First-principles data

When orthorhombic MgZr2O5 in Cmcm, no. 63 (temperature: 300, mass of: Mg, mass: 137.3) is calculated with Boltzmann equation in r2SCAN, with Mg's mass set to 137.3, the orientation-averaged phonon thermal conductivity at room temperature from the Boltzmann transport equation using r²SCAN and a modified mass for one element is 6.47 W/m·K, the lattice thermal conductivity along the most conductive direction at room temperature (BTE, r2SCAN, atomic mass of one element changed) is 7.22 W/m·K, the lowest directional κ_L at room temperature (r2SCAN, phonon BTE, mass of one element altered) is 5.88 W/m·K, the ratio of maximum to minimum directional lattice thermal conductivity at room temperature from the Boltzmann transport equation with r2SCAN and an altered atomic mass for one element is 1.23, the κ_lat (avg., isotopically pure, 300 K, r2SCAN-BTE, mass of one element modified) is 6.54 W/m·K and the r²SCAN BTE mode-averaged phonon linewidth normalized by frequency at room temperature with mass substitution on one element is 2.64 %.
When tetragonal MgMnTe2 in P-4m2, no. 115 (temperature: 300, mass of: Mg, mass: 112.4) is calculated with Boltzmann equation in r2SCAN, with Mg's mass set to 112.4 (remark: without scattering by spins), the orientation-averaged phonon thermal conductivity at room temperature from the Boltzmann transport equation using r²SCAN and a modified mass for one element is 7.83 W/m·K, the lattice thermal conductivity along the most conductive direction at room temperature (BTE, r2SCAN, atomic mass of one element changed) is 8.05 W/m·K, the lowest directional κ_L at room temperature (r2SCAN, phonon BTE, mass of one element altered) is 7.71 W/m·K, the ratio of maximum to minimum directional lattice thermal conductivity at room temperature from the Boltzmann transport equation with r2SCAN and an altered atomic mass for one element is 1.04, the κ_lat (avg., isotopically pure, 300 K, r2SCAN-BTE, mass of one element modified) is 8.03 W/m·K and the lattice thermal conductivity along the a axis at room temperature from the Boltzmann transport equation in r2SCAN with the atomic mass of one element changed is 7.71 W/m·K.
When monoclinic Zn2Sn2SbP3 in C2, no. 5 (temperature: 300, mass of: Sb, mass: 31.0) is calculated with Boltzmann equation in r2SCAN+rVV10, with Sb's mass set to 31, the orientation-averaged phonon thermal conductivity at room temperature from the Boltzmann transport equation using r²SCAN and a modified mass for one element is 27.77 W/m·K, the lattice thermal conductivity along the most conductive direction at room temperature (BTE, r2SCAN, atomic mass of one element changed) is 29.27 W/m·K, the lowest directional κ_L at room temperature (r2SCAN, phonon BTE, mass of one element altered) is 26.05 W/m·K, the ratio of maximum to minimum directional lattice thermal conductivity at room temperature from the Boltzmann transport equation with r2SCAN and an altered atomic mass for one element is 1.12, the κ_lat (avg., isotopically pure, 300 K, r2SCAN-BTE, mass of one element modified) is 31.05 W/m·K and the r²SCAN BTE mode-averaged phonon linewidth normalized by frequency at room temperature with mass substitution on one element is 0.41 %.
We ran Boltzmann equation in r2SCAN, with B's mass set to 27 on AlBN2 in P-4m2 (temperature: 300, grain: 20, mass of: B, mass: 27.0) and found that its orientation-averaged phonon thermal conductivity at room temperature from the Boltzmann transport equation using r²SCAN and a modified mass for one element is 62.22 W/m·K, its lattice thermal conductivity along the most conductive direction at room temperature (BTE, r2SCAN, atomic mass of one element changed) is 69.51 W/m·K, its lowest directional κ_L at room temperature (r2SCAN, phonon BTE, mass of one element altered) is 47.62 W/m·K, its ratio of maximum to minimum directional lattice thermal conductivity at room temperature from the Boltzmann transport equation with r2SCAN and an altered atomic mass for one element is 1.46, its κ_lat (avg., isotopically pure, 300 K, r2SCAN-BTE, mass of one element modified) is 68.07 W/m·K and its r²SCAN BTE mode-averaged phonon linewidth normalized by frequency at room temperature with mass substitution on one element is 0.73 %.
We ran Boltzmann equation in r2SCAN, with Au's mass set to 107.9 on tetragonal Au4SiO4 in P4_2/n, no. 86 (temperature: 300, mass of: Au, mass: 107.9) and found that its orientation-averaged phonon thermal conductivity at room temperature from the Boltzmann transport equation using r²SCAN and a modified mass for one element is 4.03 W/m·K, its lattice thermal conductivity along the most conductive direction at room temperature (BTE, r2SCAN, atomic mass of one element changed) is 4.33 W/m·K, its lowest directional κ_L at room temperature (r2SCAN, phonon BTE, mass of one element altered) is 3.43 W/m·K, its ratio of maximum to minimum directional lattice thermal conductivity at room temperature from the Boltzmann transport equation with r2SCAN and an altered atomic mass for one element is 1.26, its κ_lat (avg., isotopically pure, 300 K, r2SCAN-BTE, mass of one element modified) is 4.04 W/m·K and its r²SCAN BTE mode-averaged phonon linewidth normalized by frequency at room temperature with mass substitution on one element is 1.40 %.
We ran Boltzmann equation in r2SCAN+rVV10, with Te's mass set to 79 on Mg2TeSe in R3m (temperature: 300, mass of: Te, mass: 79.0) and found that its orientation-averaged phonon thermal conductivity at room temperature from the Boltzmann transport equation using r²SCAN and a modified mass for one element is 15.20 W/m·K, its lattice thermal conductivity along the most conductive direction at room temperature (BTE, r2SCAN, atomic mass of one element changed) is 15.72 W/m·K, its lowest directional κ_L at room temperature (r2SCAN, phonon BTE, mass of one element altered) is 14.16 W/m·K, its ratio of maximum to minimum directional lattice thermal conductivity at room temperature from the Boltzmann transport equation with r2SCAN and an altered atomic mass for one element is 1.11, its κ_lat (avg., isotopically pure, 300 K, r2SCAN-BTE, mass of one element modified) is 16.05 W/m·K and its r²SCAN BTE mode-averaged phonon linewidth normalized by frequency at room temperature with mass substitution on one element is 0.81 %.
We ran Boltzmann equation in r2SCAN+D4, with Al's mass set to 69.7 on AlSe in R3m (temperature: 300, mass of: Al, mass: 69.7) and found that its orientation-averaged phonon thermal conductivity at room temperature from the Boltzmann transport equation using r²SCAN and a modified mass for one element is 18.87 W/m·K, its lattice thermal conductivity along the most conductive direction at room temperature (BTE, r2SCAN, atomic mass of one element changed) is 27.53 W/m·K, its lowest directional κ_L at room temperature (r2SCAN, phonon BTE, mass of one element altered) is 1.55 W/m·K, its ratio of maximum to minimum directional lattice thermal conductivity at room temperature from the Boltzmann transport equation with r2SCAN and an altered atomic mass for one element is 17.80, its κ_lat (avg., isotopically pure, 300 K, r2SCAN-BTE, mass of one element modified) is 19.65 W/m·K and its r²SCAN BTE mode-averaged phonon linewidth normalized by frequency at room temperature with mass substitution on one element is 0.66 %.